Calculated properties

At the r2SCAN level, CrFeCoSi [F-43m] shows a unit cell volume of 172.6 Å³ and a number of formula units Z of 4. At the r²SCAN+rVV10 level, Sc5SbSe5 [C2/m] shows a unit cell volume (Z = 2) of 499.0 Å³. At the PET-MAD-S 1.6 (machine-learned potential) level, Cs2SnF2Br2Cl2 [Fmmm] shows a unit cell volume (Z = 4) of 1118 Å³. At the r²SCAN+rVV10 level, (H3O)Al(H5O2)F5·2H2O [Pc] shows a unit cell volume of 363.4 Å³ and a number of atoms in the cell of 46. According to r2SCAN, KCo5S8 (potassium cobalt sulfide) [C2/m] has a unit cell volume of 451.6 Å³, a number of formula units Z of 2 and a volume per atom of 16.13 Å³. According to r2SCAN, Ti5S4 [I4/m] has a unit cell volume of 296.1 Å³ and a number of atoms in the cell of 18. According to rSCAN, Nb2W2MoC5 (niobium tungsten molybdenum carbide) [P3m1] has a unit cell volume (Z = 1) of 108.2 Å³ and a volume per atom of 10.82 Å³. At the r²SCAN+D3(BJ)-ATM+SOC level, TiNb2Sb (titanium niobium antimonide) [P4_2/mmc] shows a unit cell volume (Z = 2) of 143.7 Å³. At the r2SCAN level, Al3PO7 [R3m] shows a unit cell volume (hexagonal axes) of 334.3 Å³, a number of atoms in the cell of 33 and a volume per atom of 10.13 Å³. At the PBEsol level, PbSnTeSe [Pmm2] shows a unit cell volume (Z = 2) of 241.0 Å³. According to r2SCAN, HfNiGe (hafnium nickel germanide) [P6_3mc] has a unit cell volume of 92.56 Å³ and a number of formula units Z of 2. According to r²SCAN+U, Ba2TiVO6 [I4mm] has a unit cell volume (Z = 2) of 255.8 Å³. According to PBEsol, RuPd3Ge4 (ruthenium palladium germanide) [Pm] has a unit cell volume of 123.2 Å³ and a number of formula units Z of 1. At the LDA level, TiMoRu2N2 (titanium molybdenum ruthenium nitride) [P4mm] shows a unit cell volume of 68.61 Å³ and a number of atoms in the cell of 6. At the r²SCAN+rVV10 level, BaCN2 [Immm] shows a unit cell volume of 150.0 Å³ and a number of atoms in the cell of 8. At the HSE06 level, NbZr2TiN4 [Pmm2] shows a unit cell volume of 86.83 Å³ and a number of formula units Z of 1. At the r²SCAN+U level, Mg3V2O8 (magnesium vanadium oxide) [Cmce] shows a unit cell volume (Z = 4) of 572.0 Å³ and a volume per atom of 11.00 Å³. At the r2SCAN level, SrWO4 (strontium tungsten oxide) [I-42m] shows a unit cell volume (12 atoms) of 195.0 Å³. At the PBEsol level, BaSrCa2P2O [I4mm] shows a unit cell volume (Z = 2) of 334.6 Å³. According to SG4, V2Mn3CoSi2 (vanadium manganese cobalt silicide) [R3m] has a unit cell volume (hexagonal axes) of 261.4 Å³ and a number of formula units Z of 3. At the r2SCAN level, intermetallic Ta2AlW6Ti3 [Imm2] shows a unit cell volume of 391.6 Å³ and a number of atoms in the cell of 24. According to HSE06, scheelite-type ZrSiO4 has a unit cell volume (Z = 4) of 234.5 Å³. At the PBE level, GeSi7 [R3m] shows a unit cell volume (hexagonal axes) of 499.0 Å³, a number of formula units Z of 3 and a volume per atom of 20.79 Å³. According to PBEsol, Y4CN [Imma] has a unit cell volume (Z = 4) of 506.0 Å³ and a volume per atom of 21.08 Å³. At the r²SCAN+rVV10 level, Sc3SbTe2 [Cmcm] shows a unit cell volume of 612.7 Å³ and a number of formula units Z of 4. According to r²SCAN+rVV10, double perovskite Ba2CaMoO6 has a unit cell volume (40 atoms) of 584.4 Å³. At the r²SCAN-L level, Cs4HClBr2 [P2/m] shows a unit cell volume of 342.0 Å³ and a number of formula units Z of 1. At the HSE06 level, CdZrO3 (cadmium zirconium oxide) [R-3] shows a unit cell volume (hexagonal axes) of 397.8 Å³, a number of atoms in the cell of 30 and a volume per atom of 13.26 Å³. At the r2SCAN level, IrCoCu2Al6 [P3m1] shows a unit cell volume of 145.7 Å³ and a number of formula units Z of 1. At the HSE12 level, W2TaSi2C5 [P3m1] shows a unit cell volume (Z = 1) of 119.4 Å³. At the r2SCAN level, Ag2AuGaF6 (silver gold gallium fluoride) [C2/m] shows a unit cell volume of 279.7 Å³, a number of atoms in the cell of 20 and a volume per atom of 13.98 Å³. According to r2SCAN, Zr2Ge2PS [P4/nmm] has a unit cell volume (12 atoms) of 214.3 Å³.